Formula, Space group, Case, Functional, Result
TaAlPb2O6, "Fm-3m, No. 225", external pressure of 3 GPa, SevenNet-0 (machine-learned potential), softest optical mode frequency at q = 0 (negative if unstable) -29.61 cm⁻¹
Mn4Cr2GeSiC2, "Amm2, No. 38", "double counting: fixed, bands: pbesol, kelvin: 600", "PBEsol+DMFT at 600 K with a fixed double counting, paramagnetic", "paramagnetic DMFT band gap 0.0 eV; DMFT long-time local moment along one axis in the paramagnetic state, maximum over sites 1.91 μ_B; largest DMFT instantaneous local moment m_inst along the spin quantisation axis 2.62 μ_B"
NiTi2O10P2, "P21/c, No. 14", -, r2SCAN+U, volume 11.5 A^3/atom
CoGdO3, "Pnma, No. 62", -, r2SCAN+U, electron effective mass m* 1.10 m₀
Ti4OS8Cl6, "C2/c, No. 15", -, r2SCAN+rVV10 shifted to the HSE06 gap, refractive index n_b at 589 nm 2.36; refractive index for 589 nm light polarised at an angle of 14° to the a-axis 2.37; RI at 589 nm (32° from the c axis) 2.40
GaAuNb2, "P4/mmm, No. 123", -, r²SCAN, Ga 4p electron count per atom (filled states) 2.4; occupied Ga 4p band centre relative to E_F -3.25 eV
Al3GaAs3Sb, "Cm, No. 8", -1% (100) biaxial strain, PBEsol, softest optical mode frequency at q = 0 (negative if unstable) 52.16 cm⁻¹
zinc molybdate (ZnMoO4), "P21/c, No. 14", -0.5% (001) biaxial strain, PBEsol, elastic strain energy 0.060 meV per atom; mean in-plane normal stress in the tension-positive convention -0.083 GPa